Calculated properties

Cs3Pu2O7 (cesium plutonium oxide) (space group I4/mmm)
functional: r²SCAN
states at Fermi level with spin-orbit coupling: 0.26 per eV per atom

Ac-Mg-In compound AcMg6In2 (space group P4/mmm)
functional: r²SCAN
states at Fermi level with spin-orbit coupling: 0.34 per eV per atom